InSbGeTe4 in R3m by HSEsol+SOC → calculated direct band gap 0.470 eV
AgCuAu6Sc4 in I4mm by vdW-DF3-opt2 → volume per atom 17.8 Å³/atom